Computed values

## rubidium rhenium fluoride RbReF6 (R-3m)
DFT-PBEsol results
unit cell volume (hexagonal axes, Z = 3): 400.4 Å³